Computed values

| crystal | functional | electron barrier [eV] |
|---|---|---|
| iridium(001) on a silicon nitride (101̄0) (β-silicon nitride structure) substrate | r2SCAN+rVV10 with HSE06 band edges | 3.69 |